DFT results

Within r2SCAN, TmIn3 (Pm-3m) is found to have a mean Bader charge (Tm) of 1.38 e and a mean Bader charge (In) of -0.46 e.
Y9Mg4Ru (P63/mmc, no. 194) was studied in r2SCAN, where its mean Bader charge (Mg) equals -0.81 e and its mean Bader charge (Ru) equals -3.20 e.